DFT results

formula; symmetry; functional; result
K₂Cd₂Si₂O₇; C222₁; PBE0; "conventional cell volume 807.0 Å³; number of atoms in the cell 52; volume per atom 15.52 Å³"
defect chalcopyrite CdGa2S4; I-4; r2SCAN0; "conventional cell volume (Z = 2) 317.7 Å³; volume per atom 22.69 Å³"